[PET-OMat-S (machine-learned potential)] Nb2Co2GaSb (#122): unit-cell volume = 401.6 Å³, number of formula units Z = 4
[r²SCAN] Ti3Al (#59): unit-cell volume (Z = 2) = 133.1 Å³, volume per atom = 16.63 Å³
[r²SCAN] NdCo12B6 (#166): unit-cell volume (hexagonal axes) = 563.7 Å³, number of atoms in the cell = 57, volume per atom = 9.890 Å³
[r²SCAN] rocksalt DyAs: unit-cell volume (Z = 4) = 195.3 Å³
[SevenNet-l3i5+D3(BJ) (machine-learned potential)] ScLaBiFeO6 (#146): unit-cell volume (hexagonal axes, 30 atoms) = 386.7 Å³
[vdW-DF-cx] α-PbO2-type SnO2: unit-cell volume = 144.2 Å³, number of atoms in the cell = 12
[MACE-MPA-0 (machine-learned potential)] HgBiSb (#156) (remark: doubtful: it relaxed to a cell whose proportions differ from the given one's by over 8%): unit-cell volume = 101.3 Å³, number of formula units Z = 1
[PET-OMat-S (machine-learned potential)] InAl3As2P2 (#25): unit-cell volume = 187.4 Å³, number of formula units Z = 1
[r2SCAN+rVV10] Sc2Zr3ZnSb3 (#193): unit-cell volume (18 atoms) = 374.8 Å³
[rVV10] C2F4S2 (#14) (remark: doubtful): unit-cell volume (16 atoms) = 240.6 Å³, volume per atom = 15.04 Å³
[PBEsol] LiCuS2 (#58): unit-cell volume (Z = 2) = 127.9 Å³
[PET-OMat-S (machine-learned potential)] Ag5Al (Cmmm): unit-cell volume (Z = 2) = 208.1 Å³, volume per atom = 17.34 Å³
[r²SCAN] L10 FePd (P4/mmm): unit-cell volume (Z = 1) = 27.38 Å³
[PBEsol] Ta3Ag2 (#139): unit-cell volume = 171.6 Å³, number of formula units Z = 2
[r2SCAN+rVV10] KCu5Te3 (#156): unit-cell volume = 194.0 Å³, number of atoms in the cell = 9, volume per atom = 21.55 Å³
[PBE] B2 LaZn: unit-cell volume = 53.30 Å³, number of formula units Z = 1
[r2SCAN+rVV10] orthorhombic KCdF3 (Pnma): unit-cell volume = 318.2 Å³, number of formula units Z = 4
[SevenNet-l3i5+D3(BJ) (machine-learned potential)] triclinic Mg2B2O5: unit-cell volume = 172.7 Å³, number of atoms in the cell = 18
[r2SCAN+rVV10] C10H12AgN3O6 (#2): unit-cell volume (Z = 2) = 608.0 Å³, volume per atom = 9.500 Å³
[PBE] Heusler Pd2ZrAl: unit-cell volume = 269.8 Å³, number of atoms in the cell = 16
[rVV10] HfPt2Se6 (R-3): unit-cell volume (hexagonal axes) = 643.9 Å³, number of formula units Z = 3, volume per atom = 23.85 Å³
[PET-MAD-S 1.6 (machine-learned potential)] YGa3 (Pm-3m): unit-cell volume (Z = 1) = 77.21 Å³, volume per atom = 19.30 Å³
[r²SCAN] BaCuO2 (#63): unit-cell volume = 259.2 Å³, number of atoms in the cell = 16, volume per atom = 16.20 Å³
[r2SCAN+rVV10] TlLa2Cl7 (C2/m): unit-cell volume (Z = 2) = 670.2 Å³, volume per atom = 33.51 Å³